compound	symmetry	method	result
orthorhombic FeThS3	Cmcm	DFT-r2SCAN	conventional cell volume 399.2 Å³; number of atoms in the cell 20
Y5CSe4	I4/m	DFT-r2SCAN	unit cell volume (Z = 2) 452.1 Å³
orthorhombic gadolinium manganite	-	LAK	unit cell volume (20 atoms) 239.4 Å³
tetragonal Sr4Ir4CdInSi2	I4mm	r2SCAN+SOC	conventional cell volume (24 atoms) 586.0 Å³
orthorhombic Ga3PBi2	Imm2	PET-MAD-S 1.6 (machine-learned potential)	volume of the conventional unit cell 331.6 Å³; number of formula units Z 2
monoclinic Zn4PS2Br	Pc	DFT-r2SCAN	unit cell volume 341.1 Å³; number of formula units Z 2
ReCoP2	P63/mmc	DFT-r2SCAN	unit cell volume 102.9 Å³; number of formula units Z 2; volume per atom 12.86 Å³
tetragonal PbInN	P4/nmm	DFT-HSE06	volume of the conventional unit cell 123.6 Å³; number of atoms in the cell 6
Ca2In	Pnma	DFT-r2SCAN	unit-cell volume 387.0 Å³; number of atoms in the cell 12
tetragonal holmium orthovanadate	I4_1/amd	optB88-vdW	cell volume (24 atoms) 319.2 Å³
trigonal GeTa4C4Sn	P3m1	DFT-PBEsol	cell volume V 156.5 Å³; number of formula units Z 1
monoclinic Mg2Cd4SeSTe4	C2	DFT-r2SCAN	volume of the conventional unit cell (Z = 2) 681.7 Å³
orthorhombic DyMnZn3	Cmcm	DFT-PBE	unit cell volume 368.8 Å³; number of atoms in the cell 20
phenacite-type germanium nitride	-	DFT-r2SCAN	cell volume V (Z = 2) 172.6 Å³
trigonal LaAuSeSO8	P3m1	DFT-PBEsol	cell volume 189.4 Å³; number of atoms in the cell 12
rhombohedral In5N3P2	R-3m	PET-OMat-S (machine-learned potential)	unit cell volume (hexagonal axes, 30 atoms) 483.5 Å³
Ba3SnSi3Se	Pnma	r2SCAN+rVV10	unit-cell volume 1033 Å³; number of atoms in the cell 32
Hf2ZrC3	P-3m1	DFT-PBE	cell volume V (6 atoms) 76.29 Å³; volume per atom 12.72 Å³
rhombohedral ScBiS3	R3c	r2SCANh	volume of the unit cell (hexagonal axes) 718.4 Å³; number of formula units Z 6; volume per atom 23.95 Å³
RbO3Br	R3m	DFT-r2SCAN	volume of the unit cell (hexagonal axes, 15 atoms) 269.7 Å³
triclinic Li4Si2Se3S3	P1	PET-OMAD-S (machine-learned potential)	volume of the unit cell 249.8 Å³; number of formula units Z 1
tetragonal triniobium aluminide	P4/mmm	DFT-PBEsol	unit cell volume 68.09 Å³; number of formula units Z 1; volume per atom 17.02 Å³
LiAl2Te3I	Pma2	r2SCAN+rVV10	unit cell volume (14 atoms) 443.8 Å³
AuInSn	F-43m	PET-OMat-S (machine-learned potential)	cell volume (12 atoms) 306.7 Å³